With PBE, we obtain for LiGaGe (P6₃mc) a cell volume (6 atoms) of 106.3 Å³.
With r2SCAN, we obtain for CaAs₂ (P2₁/m) a unit-cell volume (Z = 2) of 138.7 Å³ and a volume per atom of 23.12 Å³.